DFT results

## orthorhombic PdTeS (space group No. 29)
PBEsol results
total magnetic moment per atom: 0.0 Bohr magnetons per atom

## Sr2Pd2In (space group C2/c)
r2SCAN results
total magnetic moment per atom: 0.0 Bohr magnetons per atom

## cubic Sr2GeReO6 (space group No. 225)
r2SCAN results
total magnetic moment per atom: 0.0 Bohr magnetons per atom

## CsCl-type ThTe
r2SCAN+rVV10 results
total magnetic moment per atom: 0.0 Bohr magnetons per atom

## orthorhombic La3Te4Br (space group No. 62)
r2SCAN results
total magnetic moment per atom: 0.0 Bohr magnetons per atom

## rhombohedral Ba2YBiO6 (space group No. 148)
r2SCAN results
total magnetic moment per atom: 0.0 Bohr magnetons per atom

## tetragonal NaAlGe2O6 (space group No. 81)
r2SCAN results
total magnetic moment per atom: 0.0 Bohr magnetons per atom

## tetragonal ZrNi4Si3 (space group No. 123)
r2SCAN results
total magnetic moment per atom: 0.0 Bohr magnetons per atom

## ZrV2O6Cl2 (space group P-3m1)
r2SCAN results
total magnetic moment per atom: 0.0 Bohr magnetons per atom

## trigonal TlPt2Se3 (space group No. 164)
r2SCAN+rVV10 results
total magnetic moment per atom: 0.0 Bohr magnetons per atom

## TlLuO2 (space group R-3m)
r2SCAN+rVV10 results
total magnetic moment per atom: 0.0 Bohr magnetons per atom

## cubic YOs4Sb12 (space group No. 204)
r2SCAN results
total magnetic moment per atom: 0.0 Bohr magnetons per atom

## monoclinic LaPS4 (space group No. 14)
r2SCAN+rVV10 results
total magnetic moment per atom: 0.0 Bohr magnetons per atom

## orthorhombic ThTe2 (space group No. 62)
r2SCAN+rVV10 results
total magnetic moment per atom: 0.0 Bohr magnetons per atom

## rhombohedral Sc2SbS (space group No. 166)
PBE results
total magnetic moment per atom: 0.0 Bohr magnetons per atom

## chalcopyrite-type ZnSiP2
r2SCAN results
total magnetic moment per atom: 0.0 Bohr magnetons per atom

## CaGeF (space group R-3m)
r2SCAN results
total magnetic moment per atom: 0.0 Bohr magnetons per atom

## Li2Y2Co15 (space group P1)
r2SCAN results
total magnetic moment per atom: 1.3 Bohr magnetons per atom

## beta-Ta2H
r2SCAN+rVV10 results
total magnetic moment per atom: 0.0 Bohr magnetons per atom

## rhombohedral CrAsO3 (space group No. 148)
r2SCAN+U results
total magnetic moment per atom: 0.0 Bohr magnetons per atom

## Ni12H (space group P-3m1)
r2SCAN results
total magnetic moment per atom: 0.6 Bohr magnetons per atom

## Sc2RuPd (space group Fm-3m)
PBEsol results
total magnetic moment per atom: 0.0 Bohr magnetons per atom

## tetragonal RbCr2Cl6 (space group No. 82)
r2SCAN+U results
total magnetic moment per atom: 0.8 Bohr magnetons per atom

## triclinic CuMg2TaO5 (space group No. 1)
r2SCAN results
total magnetic moment per atom: 0.0 Bohr magnetons per atom

## K2La2ZnS5 (space group P3m1)
r2SCAN+rVV10 results
total magnetic moment per atom: 0.0 Bohr magnetons per atom

## TlAgF6 (space group P21/c)
r2SCAN results
total magnetic moment per atom: 0.0 Bohr magnetons per atom

## LiPdO2 (space group C2/m)
r2SCAN results
total magnetic moment per atom: 0.0 Bohr magnetons per atom

## monoclinic LiZr2S4 (space group No. 10)
r2SCAN results
total magnetic moment per atom: 0.0 Bohr magnetons per atom

## hexagonal LaPt2Be (space group No. 180)
r2SCAN results
total magnetic moment per atom: 0.0 Bohr magnetons per atom

## TlHgCl3 (space group Pnma)
r2SCANh results
total magnetic moment per atom: 0.0 Bohr magnetons per atom

## LiIr(SO4)2 (space group C2/m)
PBEsol results
total magnetic moment per atom: 0.0 Bohr magnetons per atom

## rhombohedral AgCuCl2 (space group No. 166)
r2SCAN results
total magnetic moment per atom: 0.0 Bohr magnetons per atom